Calculated properties

niobium monoarsenide in I4_1md / DFT-r2SCAN / plasmonic quality factor −ε1/ε2 at 633 nm 0.00 / optical reflectance for 633 nm light 51 % / T_vis (daylight, 10 nm thick film) 23 %